| compound | symmetry | case | functional | remark | result |
|---|---|---|---|---|---|
| cubic GaAs | - | zinc-lithium pair (Zn_Ga–Li_i) | r2SCAN | - | complex binding energy (isolated defects minus complex) for (Zn_Ga-Li_i)⁰ from Zn_Ga⁻ + Li_i⁺ 0.35 eV |
| anatase TiO2 | - | magnesium-niobium pair (MgTi–NbTi) | r2SCAN | - | complex binding energy (isolated defects minus complex) for (Mg_Ti-Nb_Ti)⁻ from Mg_Ti²⁻ + Nb_Ti⁺ 0.21 eV |
| monoclinic ZrO2 | - | lanthanum-silicon pair (LaZr–SiZr) | PBE0 | the host may rearrange around La_Zr–Si_Zr(+2); the host may rearrange around La_Zr(+1) | complex binding energy (isolated defects minus complex) for (La_Zr-Si_Zr)²⁺ from La_Zr⁺ + Si_Zr⁺ 0.84 eV |
| α-quartz SiO2 | P3221 | F on O's site next to F on O's site | r2SCAN | - | complex binding energy (isolated defects minus complex) for (F_O-F_O)²⁺ from F_O⁺ + F_O⁺ -0.59 eV; complex binding energy (isolated defects minus complex) for (F_O-F_O)⁰ from F_O⁻ + F_O⁺ 3.00 eV; complex binding energy (isolated defects minus complex) for (F_O-F_O)²⁻ from F_O⁻ + F_O⁻ -0.82 eV |
| HfZrO4 | Pc | Al on Zr's site next to Y on Hf's site, an ordered alloy | r2SCAN | the host may rearrange around Al_Zr–Y_Hf(+1); the host may rearrange around Al_Zr(+1) | complex binding energy (isolated defects minus complex) for (Al_Zr-Y_Hf)⁺ from Al_Zr⁺ + Y_Hf⁰ 0.91 eV |
| cubic Y2O3 | Ia-3 | Ca on Y's site next to Si on Y's site | HSE06 | the host may rearrange around Ca_Y–Si_Y(+2); the host may rearrange around Ca_Y(+1) | complex binding energy (isolated defects minus complex) for Fermi level at the host's own trapped hole's level 0.66 eV |
| CaF2 | Fm-3m | vacancy of Ca next to interstitial F | HSE06 | the host may rearrange around v_Ca–F_i(+2); the host may rearrange around v_Ca(+1); a lower state of v_Ca(+1) may be missing; the host may rearrange around F_i(+1) | complex binding energy (isolated defects minus complex) for (V_Ca-F_i)²⁺ from V_Ca⁺ + F_i⁺ 0.61 eV |
| wurtzite GaN | - | carbon-calcium pair (CGa–CaGa) | HSE06 | - | complex binding energy (isolated defects minus complex) for E_F at the VBM 1.67 eV; complex binding energy (isolated defects minus complex) for E_F at midgap 1.53 eV; complex binding energy (isolated defects minus complex) for E_F at the CBM 1.53 eV; complex binding energy (isolated defects minus complex) for neutral defects 4.24 eV |
| sapphire (Al2O3) | - | carbon-copper pair (C_O–Cu_i) | PBE0 | C_O–Cu_i(+4) may not be converged; a level of C_O–Cu_i may be missing | complex binding energy (isolated defects minus complex) for (C_O-Cu_i)⁴⁺ from C_O²⁺ + Cu_i²⁺ 0.29 eV |
| wurtzite ZnO | - | copper-nitrogen pair (CuZn–NO) | r2SCAN | - | complex binding energy (isolated defects minus complex) for (Cu_Zn-N_O)⁰ from Cu_Zn⁰ + N_O⁰ 0.78 eV; complex binding energy (isolated defects minus complex) for (Cu_Zn-N_O)⁻ from Cu_Zn⁰ + N_O⁻ 0.41 eV |
| beta-Ga2O3 | - | sulfur-zinc pair (SO–ZnGa) | r2SCAN | S_O(+4) may not be converged; the host may rearrange around S_O(+4) | complex binding energy (isolated defects minus complex) for (S_O-Zn_Ga)³⁺ from S_O⁴⁺ + Zn_Ga⁻ 2.20 eV |
| 2H-WSe2 | P63/mmc | Nb on W's site next to a vacancy of W | HSE06 | - | complex binding energy (isolated defects minus complex) for (Nb_W-V_W)⁰ from Nb_W⁻ + V_W⁰ + h⁺ 0.59 eV; complex binding energy (isolated defects minus complex) for (Nb_W-V_W)⁻ from Nb_W⁻ + V_W⁰ 0.27 eV; complex binding energy (isolated defects minus complex) for (Nb_W-V_W)²⁻ from Nb_W⁻ + V_W⁻ -0.15 eV; complex binding energy (isolated defects minus complex) for (Nb_W-V_W)³⁻ from Nb_W⁻ + V_W²⁻ -0.51 eV |